{"compound": "Mn2GeC", "space_group": "P63/mmc", "method": "DFT (r2SCAN)", "average Bader volume per Mn atom [Å^3]": 9.2, "average Bader volume per Ge atom [Å^3]": 16.8, "average Bader volume per C atom [Å^3]": 9.6}
{"compound": "ZrCuSi2", "space_group": "P4/nmm", "system": "on the lattice of ZrCuGe2", "method": "DFT (PBEsol)", "remark": "without LO-TO splitting", "highest-frequency Γ mode without LO–TO splitting [cm-1]": 329}
{"compound": "PtTeI2", "space_group": "P21/m", "system": "(001) facet", "method": "r2SCAN+rVV10", "valence band maximum below the vacuum level [eV]": 5.92}
{"compound": "SrIrF6·2H2O", "space_group": "P21/c", "method": "DFT (r2SCAN)", "VB effective density of states at room temperature [per cm³]": 5e+20, "splitting between the top valence band and the next same-spin band [eV]": 0.00, "separation of the valence-band edges of the two spin channels [eV]": 0.26}
{"compound": "Cu2UBr6", "space_group": "C2/c", "method": "r2SCAN+rVV10", "absolute local spin moment on U including SOC [μB]": 1.87}
{"compound": "BaVN2", "space_group": "Cmce", "method": "DFT (r2SCAN)", "frequency of the strongest IR mode [cm-1]": 712, "maximum IR mode intensity [km/mol]": 1762, "sum of IR intensities [km/mol]": 3440, "maximum polar-mode LO frequency ωLO [cm-1]": 840}
{"compound": "C16H13ClOS", "space_group": "Cc", "method": "r2SCAN+rVV10", "effective mass of electrons [m_e]": 6.20}
{"compound": "AgGaO2", "space_group": "I-42d", "system": "+2.4% uniaxial strain along [110], other dimensions held", "method": "DFT (PBEsol)", "electronic DOS in a window of about ±0.2 eV centered on the Fermi energy [states/eV per atom]": 0.265, "E_strain [meV/atom]": 3.898, "uniaxial stress (+ tensile, − compressive) [GPa]": 3.728}
{"compound": "Bi3PdTa12O36", "space_group": "P1", "method": "hybrid DFT (HSE06)", "computed band gap [eV]": 1.67}
{"compound": "Sc3Ti5N8", "space_group": "R-3m", "method": "MACE-MPA-0 (machine-learned potential)", "remark": "without LO-TO splitting", "highest-frequency Γ mode without LO–TO splitting [cm-1]": 592}
{"compound": "Pb4STe3", "space_group": "C2/m", "system": "+1.5% uniaxial strain along [010], other dimensions held", "method": "DFT (PBEsol)", "remark": "without LO-TO splitting", "highest-frequency Γ mode without LO–TO splitting [cm-1]": 152}
{"compound": "MnCo2B2", "space_group": "Cmmm", "method": "DFT (r2SCAN)", "stabilisation energy of spiral magnetic order with respect to the lowest-energy collinear order [meV per magnetic atom]": 0.0, "spin-spiral rotation angle per unit length [° per nm]": 0, "angular deviation δθ from collinearity for the nearest twisted spin pair in the magnetic spiral [degrees]": 0.00, "fraction of the spin-twist energy cost canceled by competing exchange interactions [%]": 15}
{"compound": "cubic RbMgF3", "method": "PBE0", "Eg^PBE0 [eV]": 10.36}
{"compound": "zircon-type ScPO4", "space_group": "I41/amd", "system": "conduction-band electrons", "method": "HSE06 + spin-orbit coupling", "absolute Seebeck coefficient S(T = 300 K) at doping level N = 1e+18 cm⁻³ [μV/K]": -802, "absolute Seebeck coefficient S(T = 300 K) at doping level N = 1e+19 cm⁻³ [μV/K]": -604, "absolute Seebeck coefficient S(T = 300 K) at doping level N = 1e+20 cm⁻³ [μV/K]": -406, "absolute Seebeck coefficient S(T = 300 K) at doping level N = 1e+21 cm⁻³ [μV/K]": -207}
{"compound": "RbPaTe2Cl", "space_group": "P21/m", "method": "r2SCAN+rVV10 shifted to the HSE06 gap", "n(0)": 2.17, "high-frequency relative permittivity": 4.70, "index of refraction n for 589 nm light": 2.30, "long-wavelength birefringence": 0.299, "refractive-index anisotropy at 589 nm": 0.378, "lowest photon energy with direct absorption coefficient α_dir ≥ 1 μm⁻¹ [eV]": 2.39}
{"compound": "CaCuF4", "space_group": "I4/mcm", "method": "r2SCAN+U", "maximum magnetic moment on an individual atom [μB]": 0.79, "spontaneous magnetization [T]": 0.00, "E(lowest non-FM order) − E(FM) [meV per magnetic atom]": -1}